Simulation summary

We ran r2SCAN+rVV10 on Lu$_2$PBr$_2$ [P$\bar{3}$m1, No. 164] and found that its unit cell volume is 125.8 Å³ and its number of atoms in the cell is 5.

When Rb$_2$Mn$_3$S$_4$ (rubidium manganese sulfide) [Fmmm, No. 69] is calculated with r²SCAN, the volume of the conventional unit cell (36 atoms) is 931.3 Å³ and the volume per atom is 25.87 Å³.

We ran r2SCAN+SOC on half-Heusler MgAuSn [F$\bar{4}$3m, No. 216] and found that its cell volume V (Z = 4) is 264.9 Å³.

When Hf$_2$ZrPd$_4$Ge$_2$Si$_2$ [Immm, No. 71] is calculated with r²SCAN, the volume of the unit cell is 359.4 Å³ and the number of formula units Z is 2.

When the Pt-Sn compound Pt$_2$Sn$_5$ [R$\bar{3}$m, No. 166] is calculated with HISS+SOC, the unit cell volume (hexagonal axes) is 487.2 Å³, the number of atoms in the cell is 21 and the volume per atom is 23.20 Å³.

When Bi2NiO6 [P42/mnm] is calculated with r2SCAN+U, the cell volume (Z = 2) is 227.0 Å³.

When the Pt-Al compound Pt$_3$Al [R$\bar{3}$m, No. 166] is calculated with mBEEF, the cell volume V (hexagonal axes) is 169.3 Å³ and the number of atoms in the cell is 12.

We ran r²SCAN on K$_2$LiInAs$_2$ (potassium lithium indium arsenide) [Cmce, No. 64] and found that its unit cell volume is 1286 Å³ and its number of formula units Z is 8.

We ran GGA-PBEsol on wurtzite mercury selenide (remark: doubtful) and found that its unit cell volume (Z = 2) is 116.4 Å³.

We ran DFT-LDA on SnGe3 [Cm] and found that its cell volume V is 196.6 Å³ and its number of formula units Z is 2.

We ran r²SCAN on ScY$_6$GaN$_8$ (scandium yttrium gallium nitride) [P3m1, No. 156] and found that its conventional cell volume (16 atoms) is 257.5 Å³ and its volume per atom is 16.09 Å³.

When wurtzite ZnSe [P63mc] is calculated with GGA-PBEsol, the volume of the conventional unit cell (Z = 2) is 91.17 Å³.

We ran GGA-PBEsol on the Ta-W compound Ta$_4$W [I4/m, No. 87] and found that its unit cell volume (Z = 2) is 172.2 Å³.

We ran vdW-DF3-opt2 on Ti$_5$S$_2$Se$_6$Te$_2$ [P3m1, No. 156] and found that its volume of the unit cell is 330.2 Å³, its number of formula units Z is 1 and its volume per atom is 22.01 Å³.

When IrGeP [Pmn2$_1$, No. 31] is calculated with GGA-PBEsol, the cell volume is 94.25 Å³ and the number of formula units Z is 2.

We ran r2SCAN+rVV10 on α-aluminum and found that its unit cell volume (4 atoms) is 63.31 Å³ and its volume per atom is 15.83 Å³.

When Mg2TiNbO6 [R3] is calculated with HISS, the unit-cell volume (hexagonal axes) is 317.3 Å³, the number of atoms in the cell is 30 and the volume per atom is 10.58 Å³.

We ran MACE-MPA-0 (machine-learned potential) on Mg$_3$LaY$_2$Zn$_6$In$_3$ [C2, No. 5] and found that its unit cell volume (Z = 2) is 655.5 Å³.

We ran r2SCAN+U+rVV10 on NiVOF$_5$ [Pc, No. 7] and found that its cell volume is 186.7 Å³, its number of formula units Z is 2 and its volume per atom is 11.67 Å³.

When SnSSe [P-3m1] is calculated with MACE-MPA-0+D3(BJ) (machine-learned potential), the volume of the unit cell (12 atoms) is 288.0 Å³ and the volume per atom is 24.00 Å³.

When TmCu3S3 [No. 148] is calculated with r²SCAN, the conventional cell volume (hexagonal axes, Z = 6) is 717.4 Å³.

When SrHgHf$_2$O$_6$ (strontium mercury hafnium oxide) [R32, No. 155] is calculated with r2SCAN+rVV10, the unit cell volume (hexagonal axes, 30 atoms) is 397.5 Å³.

We ran PBE+D3(BJ) on Zr$_2$S$_3$Se [P3m1, No. 156] and found that its cell volume V is 133.8 Å³ and its number of formula units Z is 1.

We ran GGA-PBEsol on LaZn$_2$GeC [Cmcm, No. 63] and found that its cell volume V is 340.8 Å³ and its number of atoms in the cell is 20.